r²SCAN predicts that KGaTe$_2$ (I-42d, #122) has a ΔH$_f$ of -0.81 eV per atom.

r2SCAN+rVV10 gives Yb$_8$Si$_{11}$ (Imm2, #44) a ΔH$_f$ of -0.68 eV per atom.

GGA-PBE gives WGeSi (P4/nmm, #129) (remark: doubtful: it includes the strain energy of another functional's geometry) a ΔH$_f$ of -0.11 eV per atom.

GGA-PBEsol predicts that Mg$_2$Hf$_2$Pd (I4/mmm, #139) has a ΔH$_f$ of -0.15 eV per atom.

SevenNet-0 (machine-learned potential) predicts that 211 MAX phase Nb$_2$AlC has a ΔH$_f$ of -0.56 eV per atom.

GGA-PBEsol gives antiperovskite Ca3BiN (Pm-3m) a ΔH$_f$ of -1.11 eV per atom.

r2SCAN+rVV10 gives CaZnH$_4$ (I-42m, #121) a ΔH$_f$ of -0.35 eV per atom.

r²SCAN predicts that AgHg$_2$SbI$_2$ (I-42d, #122) has a ΔH$_f$ of -0.22 eV per atom.

r²SCAN predicts that V$_3$Mn$_3$BeGe$_2$ (P-62m, #189) has a ΔH$_f$ of -0.27 eV per atom.

r2SCAN+rVV10 gives NaSrCl3 (R-3) a ΔH$_f$ of -2.55 eV per atom.

As measured, Zn(OH)2 (orthorhombic, P212121) has a formation enthalpy of -644 kJ/mol. rev-vdW-DF2 predicts that zinc(II) hydroxide (P2$_1$, #4) has a ΔH$_f$ of -1.20 eV per atom.

r²SCAN predicts that Ba$_2$AlRuO$_6$ (R-3m, #166) has a ΔH$_f$ of -2.52 eV per atom.

HSE gives K2Ag2GeS4 (I222) a ΔH$_f$ of -0.71 eV per atom.

r²SCAN predicts that aluminium niobate (P2/c, #13) has a ΔH$_f$ of -3.08 eV per atom.

r2SCAN+rVV10 predicts that Cs$_3$MnBr$_5$ (I4/mcm, #140) has a ΔH$_f$ of -1.81 eV per atom.

r²SCAN gives In2Si2O7 (C2/m) a ΔH$_f$ of -2.51 eV per atom.

PET-OMat-S (machine-learned potential) predicts that ordered Hf$_{0.5}$Ti$_{0.5}$Si$_2$ (F222, #22) has a ΔH$_f$ of -0.48 eV per atom.

r2SCAN+rVV10 gives lanthanum ditelluride (Pma2, #28) a ΔH$_f$ of -1.64 eV per atom.

r2SCAN+U predicts that BaFeGaO$_4$ (P321, #150) has a ΔH$_f$ of -2.32 eV per atom.

GGA-PBE gives Co2V2O7 (C2/m) a ΔH$_f$ of -1.73 eV per atom.

r²SCAN gives ThCr2Si2-type BaPd$_2$As$_2$ a ΔH$_f$ of -0.83 eV per atom.

r²SCAN predicts that K$_3$Mo$_2$NF$_6$ (I4/mmm, #139) has a ΔH$_f$ of -2.25 eV per atom.

r²SCAN predicts that rhodium diarsenide (P2$_1$/c, #14) has a ΔH$_f$ of -0.57 eV per atom.

r2SCAN+rVV10 predicts that RaAuBi (P-6m2, #187) has a ΔH$_f$ of -0.82 eV per atom.